First-principles data

DFT (PBE) gives hexagonal CrNiAs in P-62m a conventional cell volume (Z = 3) of 121.2 Å³ and a volume per atom of 13.47 Å³.
DFT (PBEsol) gives tetragonal CoPt₂Pd in P4/mmm a unit-cell volume (Z = 1) of 55.49 Å³.
MACE-MPA-0 (machine-learned potential) gives C15 LaNi₂ a unit-cell volume of 397.5 Å³ and a number of atoms in the cell of 24.
MACE-MPA-0 (machine-learned potential) predicts that La2TiMnS6 in Fm-3m has a unit-cell volume (Z = 4) of 842.0 Å³ and a volume per atom of 21.05 Å³.
r2SCAN meta-GGA gives hexagonal Y₃RhPd₂Sn₃ in P-62m a cell volume V (9 atoms) of 193.0 Å³.
r²SCAN+rVV10 predicts that monoclinic MgScAlO₄ in P2/m has a conventional cell volume of 149.2 Å³ and a number of atoms in the cell of 14.
PET-OMat-S (machine-learned potential) gives hexagonal Ti₄CuInN₂ in P-6m2 a unit cell volume (8 atoms) of 108.6 Å³.
r2SCAN meta-GGA gives orthorhombic Mn₃SiC in Cmcm a unit cell volume of 218.2 Å³ and a number of atoms in the cell of 20.
r²SCAN+U predicts that Li4Ni3Mn3O12 in P-1 has a unit-cell volume (22 atoms) of 206.1 Å³.
PET-MAD-S 1.6+D3(BJ) (machine-learned potential) predicts that monoclinic In₄Se₃S in Cm has a unit cell volume of 455.8 Å³ and a number of formula units Z of 2.
r2SCAN meta-GGA predicts that Ti3SnB4 in Pmmm has a cell volume V of 93.12 Å³ and a number of atoms in the cell of 8.
r2SCAN meta-GGA gives Cm(IO3)3 in P21/c a unit cell volume (52 atoms) of 832.0 Å³.
PET-OMAD-S+D3(BJ) (machine-learned potential) gives hexagonal TlGaSSe in P-6m2 a volume of the conventional unit cell of 193.2 Å³, a number of atoms in the cell of 8 and a volume per atom of 24.15 Å³.
r2SCAN meta-GGA gives orthorhombic V₆CrCo in Cmmm a cell volume (Z = 2) of 199.0 Å³.
r2SCAN meta-GGA predicts that cubic CaMgRhH₆ in F-43m has a unit cell volume (Z = 4) of 328.3 Å³.
rigid-ion Morse (force field) gives monoclinic zirconium dioxide in P2₁/c a unit cell volume (12 atoms) of 141.6 Å³ and a volume per atom of 11.80 Å³.
DFT (PBEsol) predicts that hexagonal SnTe (tin(II) telluride) in P6₃/mmc has a cell volume V of 126.1 Å³ and a number of atoms in the cell of 4.
r2SCAN meta-GGA predicts that orthorhombic AgZnGaSe₃ in C222₁ has a unit cell volume of 578.6 Å³, a number of formula units Z of 4 and a volume per atom of 24.11 Å³.
r2SCAN meta-GGA predicts that MgHf4N5 in I4/m has a volume of the unit cell (20 atoms) of 226.8 Å³.
PET-OMat-S (machine-learned potential) gives monoclinic Sc₃InAl₂N₆ in C2/m a cell volume V (24 atoms) of 259.0 Å³.
r2SCAN meta-GGA gives rhombohedral Ba₃Rh(BO₃)₃ in R-3 a unit cell volume (hexagonal axes, 96 atoms) of 1270 Å³ and a volume per atom of 13.23 Å³.
DFT (PBEsol) gives tetragonal Sr₂RuAgSi₂ in P-4m2 a unit-cell volume of 140.8 Å³, a number of atoms in the cell of 6 and a volume per atom of 23.46 Å³.
DFT (PBEsol) predicts that monoclinic Cd₃HgSb₄As₂P₂ in Cm has a cell volume V (24 atoms) of 565.1 Å³ and a volume per atom of 23.55 Å³.
DFT (PBEsol) gives orthorhombic CdHg₃S₂Se₂ in Amm2 a volume of the unit cell of 432.6 Å³ and a number of formula units Z of 2.